Nb$_6$MnIn in No. 200 by r²SCAN -> NN Nb–Nb separation 2.53 Å, NN Nb–Mn separation 2.91 Å, NN Nb–In separation 2.95 Å
FeSO$_3$ (iron(II) sulfite) in No. 148 by r2SCAN+U -> Curie–Weiss θ -6.3 K
Na3PuV2Se6 in C2/m by HSE06 -> calculated bandgap energy 1.02 eV
Ca3Sn in P63/m by r²SCAN -> optical absorption per unit volume of a small spherical particle in water between 400 and 700 nm 17 μm²/μm³, optical absorption per unit volume of a small spherical particle in water between 700 and 1350 nm 4.9 μm²/μm³
NiCr$_3$(OH)$_6$Cl$_2$ in No. 166 by r2SCAN+U -> V/N 11.3 Å^3/atom
CsScMo$_2$O$_8$ (cesium scandium molybdate) in No. 164 by r²SCAN -> bulk-to-shear modulus ratio 1.55, P-wave velocity V$_P$ 3.99 km/s, v$_t$ 2.35 km/s, average speed of sound 2.61 km/s, characteristic Debye temperature Θ 286 K, amorphous limit of the lattice thermal conductivity 0.66 W m⁻¹ K⁻¹
MgTa2Co2 in P4/mbm by r²SCAN -> imaginary part of the dielectric constant due to interband transitions at 0.5 eV 61, imaginary part of the dielectric constant due to interband transitions at 0.75 eV 40, imaginary part of the dielectric constant due to interband transitions at 1 eV 30, imaginary part of the dielectric constant due to interband transitions at 1.25 eV 26, imaginary part of the dielectric constant due to interband transitions at 1.5 eV 29, imaginary part of the dielectric constant due to interband transitions at 2 eV 24
BiInAl2S6 in C2/c by r²SCAN -> electron effective mass m$_e$* at 17° to [10$\bar{1}$] 0.51 mₑ, electron effective mass m$_e$* at 18° to [101] 1.1 mₑ, b-axis electron effective mass 1.5 mₑ
Y$_4$AsSe$_3$ in No. 65 by r²SCAN -> E$_f$ -2.00 eV/atom
Tb$_2$Au$_2$Sn in No. 127 by r²SCAN -> E$_f$ -0.94 eV/atom
Fe6In7GaO21 in Pm by r2SCAN+U -> net spin moment 0.00 Bohr magnetons per atom
CaLa2Ga3 in P4/mmm, +2.4% uniaxial strain along [001] by PBEsol (remark: doubtful) -> energy relative to the unstrained structure 1.374 meV per atom
HMgOF in No. 31 by G0W0+BSE -> binding energy E$_{bind}$ of the lowest momentum-direct exciton 1.194 eV, energy of the lowest optically active exciton 7.742 eV, refractive index n at 589 nm with electron-hole interaction 1.472
NiSnS in No. 29 by r²SCAN -> shear modulus of elasticity 64.8 GPa, elastic modulus 162 GPa, Poisson ratio (ν) 0.25, calculated density 6.81 g/cm^3, bulk modulus B 109 GPa, universal anisotropy index (5G_V/G$_R$ + K$_V$/K$_R$ − 6) 0.28
Al$_2$WSiON$_4$ in No. 186 by r2SCAN+rVV10 -> V/N 10.2 Å^3/atom
MnCoPtZn in No. 216 by r²SCAN -> Mn 3d PDOS at E$_F$ (states/eV/Mn atom) 0.28, Co 3d PDOS at E$_F$ (states/eV/Co atom) 0.31, Pt 5d PDOS at E$_F$ (states/eV/Pt atom) 0.17, Zn 3d PDOS at E$_F$ (states/eV/Zn atom) 0.009
Ba2Ti2O5 in Imma by HSE06 -> calculated spin-resolved band gap (one channel) 3.84 eV
Li$_5$NCl$_2$ in No. 166, free carriers (electrons) by HSE06 with spin–orbit coupling -> S at carrier concentration 1e+18 cm⁻³ and T = 900 K -653 μV/K, S at carrier concentration 1e+19 cm⁻³ and T = 900 K -455 μV/K, S at carrier concentration 1e+20 cm⁻³ and T = 900 K -262 μV/K, S at carrier concentration 1e+21 cm⁻³ and T = 900 K -100 μV/K
CsLaIn$_2$Cl$_6$ in No. 146 by r2SCAN+rVV10 -> number of electrons in occupied 5p states per Cs atom 6.0, cesium 5p band centre (filled states only, valence band top at zero) -7.26 eV, number of electrons in occupied 5d states per La atom 1.5, number of electrons in occupied 4f states per La atom 0.2, lanthanum 4f band centre (filled states only, valence band top at zero) -2.12 eV, number of electrons in occupied 5s states per In atom 1.9
Cs$_3$Ho$_2$Br$_9$ in No. 167 by r2SCAN and r2SCAN+rVV10 -> high-frequency dielectric constant 3.13, ionic dielectric constant ε$_{ion}$ 3.66, optical refractive index 1.77, optical birefringence 0.004, below-bandgap Fresnel reflectance 0.077, electronic dipole polarizability 49.6 Å³ per formula unit
Zn$_3$Sb$_2$ (trizinc diantimonide) in No. 12, free carriers (electrons) by HSE06 with spin–orbit coupling -> S at carrier concentration 1e+18 cm⁻³ and T = 900 K -56 μV/K, S at carrier concentration 1e+19 cm⁻³ and T = 900 K -74 μV/K, S at carrier concentration 1e+20 cm⁻³ and T = 900 K -85 μV/K
Sc$_2$Al in No. 194 by r²SCAN -> shear modulus of elasticity 51.5 GPa, elastic modulus 125 GPa, Poisson ratio (ν) 0.22, calculated density 3.04 g/cm^3, bulk modulus B 73.4 GPa, universal anisotropy index (5G_V/G$_R$ + K$_V$/K$_R$ − 6) 0.14
CaMgCdCl6 in P-31c by r²SCAN -> E$_g$ (r2SCAN, no SOC) 5.07 eV
Sc$_6$CO$_2$N$_3$ in No. 12 by r²SCAN -> electronic DOS at the Fermi energy 0.14 per eV per atom